Computed values

## K2UPuS4 (P2/m, monoclinic)
r²SCAN+rVV10 results
U 6d PDOS at EF (states/eV/U atom): 0.14
U 5f PDOS at EF (states/eV/U atom): 0.83
Pu 6d PDOS at EF (states/eV/Pu atom): 0.055
Pu 5f PDOS at EF (states/eV/Pu atom): 1.44
S 3p PDOS at EF (states/eV/S atom): 0.030

## cubic Pt(110)/tetragonal Nb3Si2(110) junction
r²SCAN+rVV10 results
ideal work of separation: 5.94 J/m²
shortest film–substrate distance: 2.26 Å
work function difference (Pt minus Nb3Si2): 0.906 eV

## K3MnO3 (P21/c, monoclinic)
r²SCAN+U results
pressure coefficient of the band gap dE_g/dP: 55.1 meV/GPa
computed dE_g/d ln V: -2.33 eV
computed change in the smallest direct energy gap per unit volumetric strain: -2.47 eV
d ln μ/d ln V of the magnetic moment μ: 0.11
bulk modulus B: 42.3 GPa

## La6MgIn5 (Cmmm)
DFT (r2SCAN) results
elastic stiffness constant C11: 93.3 GPa
elastic stiffness constant C12: 12.3 GPa
elastic stiffness constant C13: 42.1 GPa
elastic stiffness constant C22: 91.3 GPa
elastic stiffness constant C23: 40.5 GPa
elastic stiffness constant C33: 62.0 GPa

## V-phase Sc2AlSi2, (310) facet
DFT (r2SCAN) results
work function φ: 3.90 eV

## Zr3Al (Pmmn, orthorhombic), on the lattice of Zr3Sn
r²SCAN+D3(BJ) results
remark: doubtful: the average over energy may be far from the value at the Fermi level itself, and can even change the other way
electronic density of states near the Fermi level (within about 0.2 eV): 0.852 states/eV per atom

## ScHf2P (Cmcm, orthorhombic)
DFT (r2SCAN) results
remark: metallic, and in good metals electrons carry most of the heat
bulk-to-shear modulus ratio: 1.78
longitudinal sound velocity vL: 4.73 km s⁻¹
speed of sound (transverse waves): 2.68 km s⁻¹
average sound velocity: 2.98 km s⁻¹
Debye temperature: 329 K
lower limit of lattice thermal conductivity: 0.77 W/mK

## LaAl3(BO3)4 (R32, rhombohedral)
hybrid DFT (HSE06) results
volume per atom: 9.3 Å³ per atom